Computed values

With DFT (r2SCAN), we obtain for Ba5Sn2 (space group Ibam) a net magnetic moment μ of 0.00 μB per atom.
Calculations on Y4Ni4Ga (space group C2/m) with DFT (r2SCAN) yield a net magnetic moment μ of 0.00 μB per atom.
With r²SCAN+rVV10, we obtain for CoVO4 (space group Cmcm) a net magnetic moment μ of 0.00 μB per atom.
Calculations on BaCaMnCoO5 (space group I4/mmm) (ε_[001] = +2%, uniaxial) with DFT (PBEsol) yield a net magnetic moment μ of 0.51 μB per atom.
Calculations on FeCoC (space group P2/m) (parallel spin configuration) with hybrid DFT (HSE06) yield a net magnetic moment μ of 0.47 μB per atom.
With DD-r²SCANH, we obtain for defect chalcopyrite manganese thiogallate ((001) in-plane biaxial strain of -3%) a net magnetic moment μ of 0.71 μB per atom.
With DFT (r2SCAN), we obtain for Mn2Co3Ge (space group P-3m1) a net magnetic moment μ of 1.50 μB per atom.
Calculations on Sc2HfTiSn2 (space group P-4m2) with DFT (r2SCAN) yield a net magnetic moment μ of 0.00 μB per atom.
Calculations on Nb8InC4 (space group C2/m) with DFT (r2SCAN) yield a net magnetic moment μ of 0.00 μB per atom.
With DFT (r2SCAN), we obtain for Co5Cu3Al8 (space group Pm-3m) a net magnetic moment μ of 0.06 μB per atom.
Calculations on Ni5Zn (space group Pmmn) with DFT (r2SCAN) yield a net magnetic moment μ of 0.43 μB per atom.
With DFT (r2SCAN), we obtain for ZrTiTaNb (space group F-43m) a net magnetic moment μ of 0.39 μB per atom.